Calculations on Heusler Ni2HfAl (space group Fm-3m) with revPBE+D3 yield a spin moment of Ni of 0.00 μB.

Calculations on columbite nickel niobate with DFT-PBEsol yield a spin moment of Ni of 1.48 μB.

With HSEsol, we obtain for pyrite-type nickel diselenide (space group Pa-3) a spin moment of Ni of 1.41 μB.